Task: estimate the r2SCAN meta-GGA result for TiScS (P4/nmm, no. 129).
Answer: field gradient Vzz (Sc) 0.49 ×10²¹ V/m², field gradient's asymmetry (Sc) 0.83, quadrupole coupling size (Sc) 2.63 MHz, highest NQR line (Sc) 0.522 MHz, field gradient Vzz (Ti) 0.75 ×10²¹ V/m² and field gradient's asymmetry (Ti) 0.42

Task: estimate the DD-RSH-CAM result for interstitial tungsten (W_i) in 2H-WS2.
Answer: zero phonon line (electron capture at charge +2) 0.82 eV and mean phonon energy (electron capture at charge +2) 29 meV